Computed values

C1 Ga3 N3 Si1 (Pm, no. 6) by r2SCAN meta-GGA → d_h 0.465 pC/N, maximum shear piezoelectric coefficient 3.0 pC/N, k²_max (thickness-shear mode) 1.5 %